DFT results

When monoclinic CuMnGaS3 [Cm, No. 8] is calculated with r2SCAN and HSE06, the highest electromechanical coupling k² in the thickness-shear mode is 0.9 %, the maximum clamped-film piezoelectric constant e31,f is 0.19 C/m2 and the highest piezoelectric harvester figure of merit is 0.48 GPa.
When trigonal CsPbHoBr6 [P312, No. 149] is calculated with r2SCAN+rVV10, the valence-band separation Ev1 − Ev2 is 0.55 eV.
When monoclinic V2WMo2 [C2/m, No. 12] is calculated with r2SCAN, the real permittivity ε′ at 633 nm is -1.2 and the imaginary part of the dielectric function at 633 nm is 28.
We ran PBE0 on a complex of an O-site vacancy and a Si-site vacancy in α-quartz SiO2 and found that its metastable (+/0) donor level above the valence band is 1.61 eV.
We ran HSE06 on monoclinic C17H16O3 [P21, No. 4] and found that its calculated bandgap is 3.09 eV.
When tetragonal La2ScCu2 [P4/mbm, No. 127] is calculated with r2SCAN, the nearest-neighbour spacing d(Cu–Cu) is 2.65 Å, the nearest-neighbour La–Cu distance is 3.00 Å and the nearest-neighbour Sc–Cu distance is 3.19 Å.
We ran r2SCAN + spin-orbit coupling on holes in monoclinic Bi(SO4)F [C2/m, No. 12] and found that its Seebeck coefficient S at T = 900 K and doping concentration 1e+18 cm⁻³ is 776 uV/K, its Seebeck coefficient S at T = 900 K and doping concentration 1e+19 cm⁻³ is 578 uV/K, its Seebeck coefficient S at T = 900 K and doping concentration 1e+20 cm⁻³ is 379 uV/K and its Seebeck coefficient S at T = 900 K and doping concentration 1e+21 cm⁻³ is 181 uV/K.
When orthorhombic ZnAl3GeN5 [P2221, No. 17] is calculated with r2SCAN, the ε_elec from r2SCAN is 4.76.